Ni2Ga2Si (P-3m1) by r²SCAN -> ε2^inter(3 eV) 15, ε2^inter(5 eV) 13
CsKWF6 (P-31c) by r2SCAN+U -> V/N 23 Å³ per atom
MoPt3S8 (C2/m) by rev-vdW-DF2 -> D(E) averaged from about 0.4 eV below to about 0.4 eV above EF 0.339 states/eV per atom
AgCu2TaSe4 (0 0 1) surface (P-42m), a half layer of Ag termination above 2 Se by r2SCAN+rVV10 -> offset of the empty surface band minimum below the bulk CBM 0.28 eV, directionally averaged tensile surface stress 0.0 N/m
Zr2P4O13S (C2) by HSE -> theoretical min. direct gap 3.76 eV, theoretical band gap including spin-orbit coupling 3.73 eV
fluorite-type iron disilicide by r²SCAN -> mean Bader charge on iron atoms -0.78 e, mean Bader charge on silicon atoms 0.39 e
FePS (P21/c), Fe vacancy, in the growth that favours it most by r2SCAN with HSE06 band edges (remark: further charges may be stable) -> formation energy at the VBM for charge state +4 1.86 eV, formation energy at the VBM for charge state +3 1.09 eV, formation energy at the VBM for charge state +2 1.46 eV, formation energy at the VBM for charge state +1 2.09 eV, formation energy at the VBM for charge state 0 3.06 eV
Mg2SiSe4 (0 1 1) surface (Pnma), a half layer of MgSe2 termination above Mg, from the bulk band edges by r²SCAN -> CBM depth below vacuum 3.7 eV